DFT results

Calculations on a sheet of SnGeSb4Te8 in C2/m (1 layer) with vdW-DF-cx yield a cleavage energy E$_{cl}$ of 0.41 J/m^2.
Calculations on an atomically thin sheet of MoSeTe in No. 6 (2-layer) with PET-OMAD-S+D3(BJ) (machine-learned potential) yield a cleavage energy E$_{cl}$ of 0.90 J/m^2.
Calculations on an atomically thin sheet of In$_{4}$TeSe$_{2}$S in No. 6 (2-layer) with PET-OMat-S+D3(BJ) (machine-learned potential) yield a cleavage energy E$_{cl}$ of 0.29 J/m^2.
With DFT-LDA, we obtain for a sheet of NiClBr in R3m (1 layer) a cleavage energy E$_{cl}$ of 0.15 J/m^2.
With PBE+D3(BJ), we obtain for an atomically thin sheet of MgNSe$_{3}$ in No. 148 (1-layer) a cleavage energy E$_{cl}$ of 0.44 J/m^2.
With PET-OMat-S+D3(BJ) (machine-learned potential), we obtain for a sheet of WSSe in R3m (2 layers) a cleavage energy E$_{cl}$ of 0.57 J/m^2.
With DFT-LDA, we obtain for an atomically thin sheet of rhombohedral molybdenum(IV) sulfide (2-layer) a cleavage energy E$_{cl}$ of 0.21 J/m^2.
With MACE-MPA-0+D3(BJ) (machine-learned potential), we obtain for a sheet of In2TeSe in R3m (1 layer) a cleavage energy E$_{cl}$ of 0.31 J/m^2.